{"compound": "BeHgZn2Se4", "space_group": "R3m", "method": "DFT (PBEsol)", "lowest ω_opt(Γ) (< 0 if imaginary) [cm⁻¹]": 23.87}
{"compound": "R-niobium pentoxide", "space_group": "C2/m", "system": "[010], [001] shear strain component = +5.4%", "method": "DFT (PBEsol)", "lowest ω_opt(Γ) (< 0 if imaginary) [cm⁻¹]": 118.5, "mean high-frequency relative permittivity": 5.251, "n∞ (orientational average)": 2.292, "measured": "unstrained Nb2O5 (B, C2/c): refractive index = 2.64 (at 632.8 nm)"}
{"compound": "1T-TiTe2", "space_group": "P-3m1", "system": "+3% shear strain between [1-100] and [11-20]", "method": "DFT (LDA)", "lowest ω_opt(Γ) (< 0 if imaginary) [cm⁻¹]": 102.7}
{"compound": "Hg2AsI2", "space_group": "P-1", "system": "at 8 GPa", "method": "rVV10", "lowest ω_opt(Γ) (< 0 if imaginary) [cm⁻¹]": 26.28}
{"compound": "tetragonal Mn₂FePt₂CoAl₂", "space_group": "P4̄m2", "method": "DFT (r2SCAN)", "remark": "doubtful: the run may have ended in a false, metastable or unconverged electronic or spin state", "lowest ω_opt(Γ) (< 0 if imaginary) [cm⁻¹]": -315.5}
{"compound": "rhombohedral CaSc₂ZrO₆", "space_group": "R3", "method": "MACE-MPA-0+D3(BJ) (machine-learned potential)", "lowest ω_opt(Γ) (< 0 if imaginary) [cm⁻¹]": 171.7}
{"compound": "orthorhombic silver(III) oxide (Ag₂O₃)", "space_group": "Fdd2", "system": "-3% biaxial strain parallel to (100), zero out-of-plane strain", "method": "DFT (PBEsol)", "lowest ω_opt(Γ) (< 0 if imaginary) [cm⁻¹]": 105.0}
{"compound": "BaPdZn2Si", "space_group": "I4mm", "method": "SevenNet-l3i5 (machine-learned potential)", "lowest ω_opt(Γ) (< 0 if imaginary) [cm⁻¹]": 63.17}